According to SevenNet-l3i5 (machine-learned potential), trigonal Pd2Si3 (No. 164) (remark: doubtful: it relaxed to a cell whose proportions differ from the given one's by over 8%) has a volume of the unit cell (5 atoms) of 79.57 Å³ and a volume per atom of 15.91 Å³.
According to DFT-LDA, AuAlNI (R3m) (remark: doubtful: it relaxed to a cell whose proportions differ from the given one's by over 8%) has a conventional cell volume (hexagonal axes, 12 atoms) of 224.4 Å³ and a volume per atom of 18.70 Å³.
According to r2SCAN meta-GGA, Hg6MgZnS6Se2 (Cm) has a unit cell volume of 820.5 Å³ and a number of formula units Z of 2.
According to PET-MAD-S 1.6 (machine-learned potential), orthorhombic BaAgZnAl2 (No. 44) has a unit cell volume of 231.8 Å³, a number of formula units Z of 2 and a volume per atom of 23.18 Å³.
According to DFT-LDA, cubic W3Cr (No. 225) has a cell volume V (16 atoms) of 229.7 Å³ and a volume per atom of 14.35 Å³.
At the r2SCAN+rVV10 level, orthorhombic Ge2AsTe3 (No. 71) shows a volume of the unit cell of 307.1 Å³, a number of formula units Z of 2 and a volume per atom of 25.59 Å³.
At the DFT-LDA level, monoclinic Fe5Co2Ni3 (No. 10) shows a cell volume V (10 atoms) of 105.2 Å³.
According to PET-OMat-S (machine-learned potential), cubic Si3P4 (No. 220) has a cell volume (Z = 4) of 525.8 Å³.
At the SG4 level, rocksalt InP (No. 225) shows a volume of the unit cell of 160.8 Å³ and a number of formula units Z of 4.
According to PET-OMat-S (machine-learned potential), CoRhAl2 (P4/mmm) has a cell volume (Z = 1) of 50.35 Å³.
At the r2SCAN+rVV10 level, Ba2NiUS5 (Cmc21) shows a volume of the conventional unit cell of 916.6 Å³ and a number of atoms in the cell of 36.
At the r2SCAN meta-GGA level, Ti3Mo (I4/mmm) shows a volume of the unit cell (Z = 2) of 131.6 Å³.